* HfCa2S4 (space group Cmmm), carriers: electrons: HSE06 with spin-orbit coupling where it matters conduction-band effective mass 0.53 m_0
* cubic BAs (space group F-43m): LDA (VWN) conduction-band effective mass 0.29 m_0
* β-SiC, under biaxial strain of +0.5% in the (001) plane: DFT-PBE (remark: doubtful: the result may have an error that comes from the set-up or the analysis) conduction-band effective mass 0.30 m_0 [experimental value: unstrained SiC (zincblende, F-43m): electron mass = 0.31 m_e]
* GaBP2 (space group P-4m2): DFT-PBEsol (remark: doubtful: the gap is so narrow that the bands may be inverted) conduction-band effective mass 0.25 m_0
* rock-salt PbSe (space group Fm-3m): DFT-r2SCAN conduction-band effective mass 0.15 m_0 [experimental value: electron mass = 0.07 m_e (300 K)]
* HfSiC2 (space group R3m), under biaxial strain of +2.4% in the (0001) plane: DFT-PBEsol (remark: doubtful) conduction-band effective mass 0.50 m_0
* 2H-SnS2 (space group P-3m1), +0.5% biaxial strain in the (0001) plane: PBE+D3(BJ) conduction-band effective mass 0.39 m_0
* GeP2 (space group I-42m): r2SCAN+rVV10 conduction-band effective mass 0.42 m_0
* SnBaLi2S4 (space group I-42m): DFT-r2SCAN conduction-band effective mass 0.64 m_0
* cubic InP (space group F-43m), at 1.5 GPa: DFT (LDA) conduction-band effective mass 0.05 m_0 [experimental value: InP (zincblende, F-43m) at ambient pressure: electron mass = 0.08 m_e (298 K)]
* AlGa2As3 (space group I-4m2), ε_[100] = +1.5%, uniaxial: DFT-PBE conduction-band effective mass 0.06 m_0
* rock-salt BaTe (space group Fm-3m), +1.5% uniaxial strain along [110]: rSCAN (remark: doubtful) conduction-band effective mass 0.37 m_0
* MgIn2Si2O8 (space group P21/c): DFT-r2SCAN conduction-band effective mass 0.39 m_0
* brucite (MgH2O2): PBE+D3(BJ) conduction-band effective mass 0.43 m_0
* ScAgO2 (space group P63/mmc), constrained to the AgGaO2 lattice: DFT (LDA) conduction-band effective mass 0.56 m_0
* bixbyite In2O3: DFT-r2SCAN conduction-band effective mass 0.19 m_0 [experimental value: electron mass = 0.3 m_e (crystalline)]
* TiMgS3 (space group R-3): DFT-PBEsol conduction-band effective mass 1.03 m_0
* ordered MoS1.5Se0.5, 2D slab, uniaxial Δa/a_0 = +1.5%, with a the shortest lattice vector: SCAN conduction-band effective mass 0.43 m_0
* AgAlS2 (space group R3m): r2SCAN+rVV10 conduction-band effective mass 0.33 m_0
* Rb2SiF6 (space group Fm-3m), constrained to the K2SiF6 lattice: DFT-r2SCAN conduction-band effective mass 0.52 m_0
* gamma-CuBr: DFT-r2SCAN conduction-band effective mass 0.21 m_0 [experimental value: electron mass = 0.28 m_e]
* Bi2Te3 (space group R-3m), 2D slab, 3 layers thick: PBE+D3(BJ) conduction-band effective mass 0.08 m_0
* Al2LuLaO6 (space group Imm2): DFT-PBEsol conduction-band effective mass 0.84 m_0
* InBPSb (space group R3m): WC conduction-band effective mass 0.32 m_0